DFT results

## defect chalcopyrite ZnGa2Te4 [I-4, #82]
DFT (PBEsol) results
lowest optical phonon at the zone centre (negative if imaginary): 57.51 cm⁻¹
mean linear thermal expansion coefficient at 300 K: 8.772 10⁻⁶/K
mean Grüneisen parameter at 300 K: 0.677
heat capacity at constant pressure at 300 K: 169.19 J/(mol K)
entropy at 298.15 K: 295.05 J/(mol K)
experiment: ZnGa2Te4 (phase not stated): heat capacity = 174.8 J/(mol K) (300 K, smoothed values)